BaHfF6 (space group R-3m)
functional: r²SCAN
remark: has imaginary modes
wavenumber of the most imaginary phonon mode: -56 cm^-1
largest phonon frequency in the Brillouin zone: 609 cm^-1

Ti$_2$La$_2$O$_5$Se$_2$ (space group C2/m), n-type conduction
functional: HSE06 with spin–orbit coupling
(S²σ/τ)_max at room temperature: 5.0 ×10¹⁰ W/(m K² s)
(S²σ/τ)_max at T = 900 K: 25 ×10¹⁰ W/(m K² s)